## ZnSe/Zn0.0625Mg0.9375S on MgS(001)
HSE06+SOC results
electron barrier from the first layer into the second: 0.503 eV
hole barrier from the first layer into the second: 1.559 eV
theoretical first layer's gap: 2.323 eV
theoretical second layer's gap: 4.385 eV